Compound & Symmetry & Functional & Result \\
\hline
trigonal Au1 Pt2 Sr6 & #162 & DFT (r2SCAN) & E$_{hull}$ 18 meV per atom; E$_{coh}$ per atom 3.50 eV/atom; N(E$_{F}$) 0.48 per eV per atom; band value of the electronic specific heat coefficient 10.26 mJ/(mol K²); theoretical density 5.28 g/cm³; formation enthalpy with spin-orbit coupling -0.627 eV/atom \\
tetragonal La15 Mg4 Y1 & #123 & DFT (r2SCAN) & E$_{hull}$ 35 meV per atom; E$_{coh}$ per atom 3.52 eV/atom; N(E$_{F}$) 1.14 per eV per atom; band value of the electronic specific heat coefficient 53.6 mJ/(mol K²); theoretical density 5.42 g/cm³ \\
Au5Zn4 & P63/mcm & DFT (r2SCAN) & E$_{hull}$ 25 meV per atom; E$_{coh}$ per atom 2.74 eV/atom; N(E$_{F}$) 0.26 per eV per atom; band value of the electronic specific heat coefficient 5.58 mJ/(mol K²); theoretical density 14.34 g/cm³; formation enthalpy with spin-orbit coupling -0.193 eV/atom \\
monoclinic As3 C3 Ta4 Ti2 & #15 & DFT (r2SCAN) & E$_{hull}$ 0.0 meV per atom; E$_{coh}$ per atom 6.90 eV/atom; N(E$_{F}$) 0.22 per eV per atom; band value of the electronic specific heat coefficient 6.2 mJ/(mol K²); theoretical density 10.8 g/cm³; formation enthalpy with spin-orbit coupling -0.843 eV/atom \\
monoclinic Ir1 Ni3 V1 & #8 & DFT (r2SCAN) & E$_{hull}$ 56 meV per atom; E$_{coh}$ per atom 5.36 eV/atom; N(E$_{F}$) 1.06 per eV per atom; band value of the electronic specific heat coefficient 12.45 mJ/(mol K²); theoretical density 11.86 g/cm³; formation enthalpy with spin-orbit coupling -0.215 eV/atom \\
tetragonal Bi2 C1 Ca2 Sc2 & #139 & DFT (r2SCAN) & E$_{hull}$ 0.0 meV per atom; E$_{coh}$ per atom 4.46 eV/atom; N(E$_{F}$) 0.03 per eV per atom; band value of the electronic specific heat coefficient 0.49 mJ/(mol K²); theoretical density 5.84 g/cm³; formation enthalpy with spin-orbit coupling -0.957 eV/atom \\
Heusler Ni$_{2}$FeAl & - & DFT (r2SCAN) & E$_{hull}$ 48 meV per atom; E$_{coh}$ per atom 4.74 eV/atom; N(E$_{F}$) 0.96 per eV per atom; band value of the electronic specific heat coefficient 9.08 mJ/(mol K²); theoretical density 7.17 g/cm³ \\
Sc6ZrS8 & Fm-3m & DFT (r2SCAN) & E$_{hull}$ 38 meV per atom; E$_{coh}$ per atom 5.68 eV/atom; N(E$_{F}$) 0.48 per eV per atom; band value of the electronic specific heat coefficient 16.9 mJ/(mol K²); theoretical density 3.67 g/cm³ \\
CaY2CSb & P4/mmm & DFT (r2SCAN) & E$_{hull}$ 87 meV per atom; E$_{coh}$ per atom 4.85 eV/atom; N(E$_{F}$) 0.39 per eV per atom; band value of the electronic specific heat coefficient 4.60 mJ/(mol K²); theoretical density 4.97 g/cm³; formation enthalpy with spin-orbit coupling -0.752 eV/atom \\
hexagonal C2 Sb1 V4 Zn1 & #187 & DFT (r2SCAN) & E$_{hull}$ 123 meV per atom; E$_{coh}$ per atom 5.08 eV/atom; N(E$_{F}$) 0.47 per eV per atom; band value of the electronic specific heat coefficient 8.88 mJ/(mol K²); theoretical density 6.74 g/cm³; formation enthalpy with spin-orbit coupling -0.338 eV/atom \\
orthorhombic Mo3 Ni1 Ti4 & #47 & DFT (r2SCAN) & E$_{hull}$ 62 meV per atom; E$_{coh}$ per atom 5.17 eV/atom; N(E$_{F}$) 1.09 per eV per atom; band value of the electronic specific heat coefficient 20.56 mJ/(mol K²); theoretical density 7.39 g/cm³ \\
orthorhombic Hf2 In3 Ir2 Ti1 & #38 & DFT (r2SCAN) & E$_{hull}$ 14 meV per atom; E$_{coh}$ per atom 5.51 eV/atom; N(E$_{F}$) 0.27 per eV per atom; band value of the electronic specific heat coefficient 5.12 mJ/(mol K²); theoretical density 12.36 g/cm³; formation enthalpy with spin-orbit coupling -0.654 eV/atom \\
tetragonal C1 In2 Nb2 Ti4 & #139 & DFT (r2SCAN) & E$_{hull}$ 75 meV per atom; E$_{coh}$ per atom 5.26 eV/atom; N(E$_{F}$) 0.66 per eV per atom; band value of the electronic specific heat coefficient 13.95 mJ/(mol K²); theoretical density 6.87 g/cm³ \\
monoclinic Pd1 Te2 Zr1 & #14 & r²SCAN+rVV10 & E$_{hull}$ 23 meV per atom; E$_{coh}$ per atom 4.72 eV/atom; N(E$_{F}$) 0.12 per eV per atom; band value of the electronic specific heat coefficient 1.16 mJ/(mol K²); theoretical density 6.96 g/cm³; formation enthalpy with spin-orbit coupling -0.854 eV/atom \\
tetragonal Fr1 Rb1 Te4 & #123 & r²SCAN+rVV10 & E$_{hull}$ 68 meV per atom; N(E$_{F}$) 0.26 per eV per atom; band value of the electronic specific heat coefficient 3.66 mJ/(mol K²); theoretical density 5.45 g/cm³; formation enthalpy with spin-orbit coupling -0.670 eV/atom \\
monoclinic Cr1 Mn1 Si2 & #4 & DFT (r2SCAN) & E$_{hull}$ 42 meV per atom; E$_{coh}$ per atom 4.27 eV/atom; N(E$_{F}$) 0.20 per eV per atom; band value of the electronic specific heat coefficient 1.92 mJ/(mol K²); theoretical density 5.70 g/cm³ \\
rhombohedral In3 Sr4 & #148 & DFT (r2SCAN) & E$_{hull}$ 46 meV per atom; E$_{coh}$ per atom 2.51 eV/atom; N(E$_{F}$) 0.59 per eV per atom; band value of the electronic specific heat coefficient 9.80 mJ/(mol K²); theoretical density 4.68 g/cm³ \\
cubic As12 Fe4 Mg1 & #204 & DFT (r2SCAN) & E$_{hull}$ 73 meV per atom; E$_{coh}$ per atom 3.34 eV/atom; N(E$_{F}$) 0.28 per eV per atom; band value of the electronic specific heat coefficient 11.2 mJ/(mol K²); theoretical density 6.61 g/cm³ \\
tetragonal Rb1 Se4 Te2 Tl1 & #121 & r²SCAN+rVV10 & E$_{hull}$ 70 meV per atom; E$_{coh}$ per atom 2.74 eV/atom; N(E$_{F}$) 0.25 per eV per atom; band value of the electronic specific heat coefficient 4.72 mJ/(mol K²); theoretical density 5.77 g/cm³; formation enthalpy with spin-orbit coupling -0.361 eV/atom \\
rhombohedral Al1 F6 Sr1 & #166 & DFT (r2SCAN) & E$_{hull}$ 94 meV per atom; E$_{coh}$ per atom 4.79 eV/atom; N(E$_{F}$) 0.49 per eV per atom; band value of the electronic specific heat coefficient 9.20 mJ/(mol K²); theoretical density 3.94 g/cm³ \\
monoclinic Au4 Pd5 Ti1 & #12 & DFT (r2SCAN) & E$_{hull}$ 44 meV per atom; E$_{coh}$ per atom 4.18 eV/atom; N(E$_{F}$) 0.42 per eV per atom; band value of the electronic specific heat coefficient 9.9 mJ/(mol K²); theoretical density 14.32 g/cm³; formation enthalpy with spin-orbit coupling -0.309 eV/atom \\
tetragonal Ag1 In1 Sn2 Sr1 & #119 & DFT (r2SCAN) & E$_{hull}$ 70 meV per atom; E$_{coh}$ per atom 3.05 eV/atom; N(E$_{F}$) 0.27 per eV per atom; band value of the electronic specific heat coefficient 3.20 mJ/(mol K²); theoretical density 6.48 g/cm³; formation enthalpy with spin-orbit coupling -0.336 eV/atom \\
orthorhombic ordered Zr$_{0.5}$Ti$_{0.5}$Si$_{2}$ & #38 & DFT (r2SCAN) & E$_{hull}$ 11 meV per atom; E$_{coh}$ per atom 5.43 eV/atom; N(E$_{F}$) 0.19 per eV per atom; band value of the electronic specific heat coefficient 1.38 mJ/(mol K²); theoretical density 4.49 g/cm³ \\
monoclinic Ir1 Sc8 Zn2 & #12 & DFT (r2SCAN) & E$_{hull}$ 39 meV per atom; E$_{coh}$ per atom 4.22 eV/atom; N(E$_{F}$) 0.61 per eV per atom; band value of the electronic specific heat coefficient 15.7 mJ/(mol K²); theoretical density 4.92 g/cm³; formation enthalpy with spin-orbit coupling -0.375 eV/atom \\